{"compound": "hexagonal LuRu₃B₂", "space_group": "P6/mmm, no. 191", "system": "99Ru Mössbauer resonance", "method": "DFT (r2SCAN)", "Ru isomer shift relative to Ru metal [mm/s]": -0.16, "eQV_zz(Ru) [mm/s]": -0.53, "principal EFG component Vzz at the Ru site [×10²¹ V/m²]": -6.84, "asymmetry parameter of the electric field gradient at Ru": 0.73}
{"compound": "orthorhombic PbGe₃Si₆", "space_group": "Imm2, no. 44", "method": "DFT (PBEsol)", "DOS within ~0.2 eV of EF [states/eV per atom]": 0.109, "GH [GPa]": 41.24, "VRH Young's modulus [GPa]": 104.6, "Voigt-Reuss-Hill Poisson ratio ν_VRH": 0.268, "speed of sound (longitudinal, polycrystalline) [km s⁻¹]": 5.439, "transverse acoustic velocity vT in polycrystalline form [km s⁻¹]": 3.061}
{"compound": "(213̄0)-oriented hexagonal NaAg₃Al₂ surface", "space_group": "P6/mmm, no. 191", "method": "DFT (r2SCAN)", "surface energy γ [J m⁻²]": 0.95}
{"compound": "trigonal WZrS₂Se₂", "space_group": "P3m1, no. 156", "method": "SCAN", "remark": "doubtful: it includes the strain energy of another functional's geometry", "E_f [eV/atom]": -0.95}